Simulation summary

mBEEF predicts that Y2IrSi in Amm2, No. 38 has a volume of 21.9 Å³ per atom.